Simulation summary

Compound & Space group & Method & Remark & Result \\
\hline
Cs2Sn2O3 & Pnma & r²SCAN+rVV10 & - & hole mass in the heaviest direction 6.72 mₑ; holes' distance to the next band at their edge 0.19 eV; electrons' least distance to the next band, among the states near their edge 0.00 eV; holes' least distance to the next band, among the states near their edge 0.00 eV; distance from the electrons' edge to the other spin's 0.00 eV; distance from the holes' edge to the other spin's 0.00 eV \\
α-Cs₃Sb₂Cl₉ & #164 & r²SCAN+rVV10 & - & hole mass in the heaviest direction 1.45 mₑ; holes' distance to the next band at their edge 2.18 eV; electrons' least distance to the next band, among the states near their edge 0.00 eV; holes' least distance to the next band, among the states near their edge 1.95 eV; greatest mass of either carrier in any direction 1.45 mₑ; greater of the two carriers' density-of-states masses 2.58 mₑ \\
PbTiO₃ & #160 & r²SCAN & - & hole mass in the heaviest direction 0.70 mₑ; holes' distance to the next band at their edge 1.40 eV; complexity factor of the electrons 3.6 \\
TlSbS₂ & #15 & r²SCAN+rVV10 & - & hole mass in the heaviest direction 1.17 mₑ; holes' distance to the next band at their edge 0.20 eV; electrons' least distance to the next band, among the states near their edge 0.36 eV; holes' least distance to the next band, among the states near their edge 0.00 eV; mean mass of the heavier carrier 0.58 mₑ \\
RbAu3Se2 & P-3m1 & r²SCAN+rVV10 & - & hole mass in the heaviest direction 0.96 mₑ; holes' distance to the next band at their edge 0.00 eV; electrons' least distance to the next band, among the states near their edge 1.07 eV; holes' least distance to the next band, among the states near their edge 0.00 eV \\
CuSe₂Cl & #14 & r²SCAN+rVV10 & - & hole mass in the heaviest direction 14.87 mₑ; holes' distance to the next band at their edge 0.07 eV; electrons' least distance to the next band, among the states near their edge 0.23 eV; holes' least distance to the next band, among the states near their edge 0.00 eV; hole mass in the lightest direction within the layers 1.00 mₑ; ratio of the heaviest to the lightest hole mass within the layers 1.4 \\
Tl₃TaS₄ & #217 & r²SCAN & - & hole mass in the heaviest direction 1.19 mₑ; holes' distance to the next band at their edge 0.37 eV; electrons' least distance to the next band, among the states near their edge 0.00 eV; holes' least distance to the next band, among the states near their edge 0.14 eV \\
VSeS₃ & #2 & r²SCAN+rVV10 & or more & hole mass in the heaviest direction 50 mₑ \\
LiMnSb & #129 & r²SCAN+rVV10 & - & hole mass in the heaviest direction 3.24 mₑ; holes' distance to the next band at their edge 0.00 eV; electrons' least distance to the next band, among the states near their edge 0.00 eV; holes' least distance to the next band, among the states near their edge 0.00 eV \\
SmCrS3 & Pnma & r²SCAN & - & hole mass in the heaviest direction 2.55 mₑ; holes' distance to the next band at their edge 0.26 eV; electrons' least distance to the next band, among the states near their edge 0.40 eV; holes' least distance to the next band, among the states near their edge 0.00 eV; distance from the electrons' edge to the other spin's 0.00 eV; distance from the holes' edge to the other spin's 0.00 eV \\
Ga₂Te₂Se & #9 & r²SCAN+rVV10 & - & hole mass in the heaviest direction 1.57 mₑ; holes' distance to the next band at their edge 0.01 eV; electrons' least distance to the next band, among the states near their edge 0.01 eV; holes' least distance to the next band, among the states near their edge 0.00 eV \\
Na₂ThSb₂ & #164 & r²SCAN+rVV10 & - & hole mass in the heaviest direction 0.92 mₑ; holes' distance to the next band at their edge 0.00 eV; electrons' least distance to the next band, among the states near their edge 0.66 eV; holes' least distance to the next band, among the states near their edge 0.00 eV; distance from the electrons' edge to the other spin's 0.00 eV; distance from the holes' edge to the other spin's 0.00 eV \\